formula; space group; system; theory; remark; static permittivity
LaCuSeS; P21/c; -; DFT (r2SCAN); -; 19.7
tetragonal Al1 Cu2 In1 Se4; No. 121; -; DFT (r2SCAN); -; 11.3
2H-tungsten telluride; -; -; r2SCAN and r2SCAN+rVV10; -; 15.1
orthorhombic potassium gallium hydride; No. 62; -; DFT (r2SCAN); -; 6.7
La4Ti3O12; R-3; +2.25% biaxial strain in the (0001) plane; DFT (r2SCAN); -; 121.8
olivine-type CaYGaO₄; -; -; hybrid DFT (HSE06); -; 10.6
orthorhombic ordered Al₀.₈Ga₀.₂N; No. 71; biaxially strained by -3.6% in the (001) plane, cell otherwise fixed; DFT-PBEsol; -; 17.5
beta-TaNO; -; -; DFT (r2SCAN); -; 25.2
monoclinic K1 S5 Sb3; No. 14; -; r2SCAN+rVV10; -; 29.4
AgScV2O7; C2; -; DFT (r2SCAN); -; 14.2
Nb2TeO8; C2/m; -; DFT (r2SCAN); -; 13.3
orthorhombic indium sesquioxide; No. 60; under uniaxial strain of +1.5% in the [010] direction, other dimensions fixed; DFT-PBEsol; doubtful; 15.2
cubic Ba1 Ca1 O6 Se1 Sr1; No. 216; -; DFT (r2SCAN); -; 18.6
BaMgCr2O8; P-3m1; -; DFT (r2SCAN); -; 8.8
MnAl2SeS3; P1; -; r2SCAN and HSE06; -; 7.2
tetragonal Au1 La2 Li1 O2 Te2; No. 115; +0.75% biaxial strain parallel to (001); DFT (r2SCAN); -; 21.4
SrLuCuS3; Cmcm; -; DFT (r2SCAN); -; 14.6
hexagonal F2 Nd2 O1 Se1; No. 176; -; DFT (r2SCAN); -; 13.2
tetragonal Al1 C1 Sc1 Te1; No. 76; -; DFT (r2SCAN); -; 16.7
cubic C2 Cl1 Co1 Na3 O6; No. 203; -; r2SCAN+U and HSE06; -; 5.8
tetragonal Cd1 Hg1 Se4 Zn2; No. 121; -; DFT (r2SCAN); doubtful; 12.6
rhombohedral Bi1 F6 Fr1; No. 148; -; DFT-PBEsol; -; 6.0
inverse spinel copper(II) gallate; No. 74; -; r2SCAN and HSE06; -; 10.4
monoclinic As1 B5 P2 Sb2; No. 5; -; DFT-PBEsol; -; 11.3
monoclinic Cs1 Mn1 O12 P4; No. 4; -; r2SCAN+U and HSE06; -; 5.9
rhombohedral Cu3 S3 Sc1; No. 148; -; DFT (r2SCAN); -; 19.7
Rb2AuF; R-3m; -; DFT (r2SCAN); -; 6.9
cubic Ba2 O6 Pb1 Ti1; No. 225; +2% biaxial strain parallel to (001); DFT-PBEsol; -; 84.1
rhombohedral Al1 Ga2 In1 O6; No. 148; +0.75% biaxial strain parallel to (0001); DFT-PBEsol; -; 14.1
triclinic B1 Li1 O3 Zn1; No. 2; -; DFT (r2SCAN); -; 10.4
rhombohedral Cd1 O4 Sc2; No. 160; -; r2SCAN+D3(BJ)-ATM; -; 18.5
EuB3O6; C2/c; -; PBEsol+U; -; 9.8